In2SnTa2O6 (space group C2/m); r²SCAN+rVV10; minimum plasma energy over polarizations 0.40 eV; ratio of the second-largest to the largest principal plasma energy 0.98; solar-weighted absorptance of a planar surface 37 %; luminous transmittance in daylight (10 nm film) 74 %; plasmonic FOM (−Re ε/Im ε) at 633 nm 1.94; power reflection coefficient at 633 nm 63 %
Pr<sub>2</sub>Nd<sub>3</sub>Se<sub>6</sub> (space group C2/m); r2SCAN; minimum plasma energy over polarizations 3.64 eV; ratio of the second-largest to the largest principal plasma energy 0.86; solar-weighted absorptance of a planar surface 55 %; luminous transmittance in daylight (10 nm film) 89 %; plasmonic FOM (−Re ε/Im ε) at 633 nm 0.00; power reflection coefficient at 633 nm 9 %
Li<sub>2</sub>Ti<sub>3</sub>O<sub>6</sub> (space group I4<sub>1</sub>/amd); r2SCAN; minimum plasma energy over polarizations 0.87 eV; ratio of the second-largest to the largest principal plasma energy 1; solar-weighted absorptance of a planar surface 55 %; plasmonic FOM (−Re ε/Im ε) at 555 nm 0.00; power reflection coefficient at 555 nm 14 %
Sr2LaY2Se4I2 (space group I4mm); r²SCAN+rVV10; minimum plasma energy over polarizations 0.08 eV; ratio of the second-largest to the largest principal plasma energy 1; solar-weighted absorptance of a planar surface 59 %; luminous transmittance in daylight (200 nm film) 12 %; plasmonic FOM (−Re ε/Im ε) at 555 nm 0.00; power reflection coefficient at 555 nm 6 %
Ca<sub>4</sub>ZrN<sub>3</sub> (space group P2<sub>1</sub>/m), wavelength: 633, thickness: 10; r2SCAN; minimum plasma energy over polarizations 0.47 eV; ratio of the second-largest to the largest principal plasma energy 0.65; transparency bandwidth above the lowest plasmon energy 0.00 eV; power reflection coefficient at 633 nm 19 %; plasmonic FOM (−Re ε/Im ε) at 633 nm 0.00; CIE L* 51
Be<sub>12</sub>SiB<sub>6</sub> (space group Cm); r2SCAN; minimum plasma energy over polarizations 4.79 eV; ratio of the second-largest to the largest principal plasma energy 0.99; solar-weighted absorptance of a planar surface 44 %; luminous transmittance in daylight (10 nm film) 83 %; plasmonic FOM (−Re ε/Im ε) at 633 nm 1.38; power reflection coefficient at 633 nm 61 %
ZrNb<sub>3</sub>C<sub>4</sub> (space group R-3m), wavelength: 633, thickness: 10; r2SCAN; minimum plasma energy over polarizations 5.34 eV; ratio of the second-largest to the largest principal plasma energy 1; power reflection coefficient at 633 nm 43 %; plasmonic FOM (−Re ε/Im ε) at 633 nm 0.10; CIE L* 66; a* (redness/greenness) 7